Computed values

We ran PET-OMAD-S (machine-learned potential) on Ir₃Sn (#221) and found that its unit cell volume (Z = 1) is 60.90 Å³ and its volume per atom is 15.23 Å³.
We ran r2SCAN on LaTeF (#129) and found that its unit cell volume (6 atoms) is 141.9 Å³.
We ran WC on BaCa₂PbS (#123) and found that its unit cell volume is 168.8 Å³ and its number of formula units Z is 1.
When Ca2TiF6 (Pmmn) is calculated with r2SCAN+U, the unit cell volume (Z = 4) is 458.6 Å³.
We ran r2SCAN+rVV10 on BaGa₂GeSe₆ (BGGSe) (#1) and found that its volume of the unit cell is 265.3 Å³ and its number of atoms in the cell is 10.
We ran r2SCAN+rVV10 on YbZrS₃ (#148) and found that its unit cell volume (hexagonal axes, Z = 6) is 690.0 Å³ and its volume per atom is 23.00 Å³.
When AlTi₂N₃ (#129) is calculated with r2SCAN, the volume of the conventional unit cell (12 atoms) is 109.6 Å³ and the volume per atom is 9.130 Å³.
When Na2Ga2GeS6 (Fdd2) is calculated with PBE, the cell volume (88 atoms) is 2169 Å³ and the volume per atom is 24.65 Å³.